Simulation summary

crystal of Ga2O3 grown under hydrogen at 10^0 bar, anion share 1 and a temperature of 1000 °C, with magnesium doping of 10^18 per cm³ by our DFT code (r²SCAN) (remark: hydrogen from H2 or its compound with the anion, whichever gives it the lower chemical potential) => E_F(300 K) 0.276 eV, acceptor ionisation energy 0.385 eV
cubic GaN:Mg (N_Mg = 10^17.85 cm⁻³, T_growth = 1350 °C, anion share = 1) by our DFT code (r²SCAN) => E_F(300 K) 0.143 eV
lithium-doped ZnO with a dopant concentration of 10^15 cm⁻³, annealed at 750 °C after growth at 800 °C, an anion share of 1 and a hydrogen partial pressure of 10^−1 bar by VASP (PBEsol with hybrid band edges) (remark: hydrogen from H2 or its compound with the anion, whichever gives it the lower chemical potential) => E_F(300 K) 0.481 eV, log₁₀(compensating charge density/cm⁻³) 14.92, log10 dopant solubility [cm^-3] 20.05, supersaturation expressed as a chemical potential difference -1.02 eV
solid solution of 4 mol% GaN in AlN, Mg-doped at a level of 10^16.1 cm⁻³, grown under hydrogen (10^0 bar, 1100 °C, anion share 1) and thermally annealed at 600 °C by our DFT code (r²SCAN) (remark: hydrogen from H2 or its compound with the anion, whichever gives it the lower chemical potential) => E_F(300 K) 0.277 eV, acceptor ionisation energy 0.305 eV
solid solution of 9 mol% GaN in AlN, Be-doped at a level of 10^15.2 cm⁻³, grown under hydrogen (10^0 bar, 1125 °C, anion share 1) and thermally annealed at 1125 °C by our DFT code (r²SCAN) (remark: hydrogen from H2 or its compound with the anion, whichever gives it the lower chemical potential) => E_F(300 K) 0.297 eV, acceptor ionisation energy 0.278 eV